{"formula": "La₃Mg₂Pd₂Si₄", "sg": "Immm", "xc": "r²SCAN", "magnitude of e²qQ/h at the Pd site [MHz]": 243, "highest ν_NQR(Pd) [MHz]": 73.0}
{"formula": "Sr₃Al₁₁", "sg": "Immm", "xc": "r²SCAN", "remark": "metallic, and in good metals electrons carry most of the heat", "Pugh ratio (K/G)": 1.56, "speed of sound (longitudinal) [km/s]": 5.86, "shear sound velocity [km/s]": 3.44, "average sound velocity [km/s]": 3.82, "Θ_D [K]": 407, "κ_min [W/m·K]": 0.91}
{"formula": "SrCrNiAs2", "sg": "I-4m2", "xc": "r²SCAN", "zz component of the Sr electric-field-gradient tensor in its principal axis system [×10²¹ V/m²]": -1.79, "asymmetry parameter of the electric field gradient at Sr": 0.00, "magnitude of e²qQ/h at the Sr site [MHz]": 13.2, "highest ν_NQR(Sr) [MHz]": 2.20, "zz component of the Cr electric-field-gradient tensor in its principal axis system [×10²¹ V/m²]": 0.39, "asymmetry parameter of the electric field gradient at Cr": 0.00}
{"formula": "Ta₈Ru₃In", "sg": "P4/mmm", "xc": "MACE-MPA-0 (machine-learned potential)", "wavenumber of the lowest-lying optical phonon at the Brillouin zone centre (negative if imaginary) [cm⁻¹]": 36.92}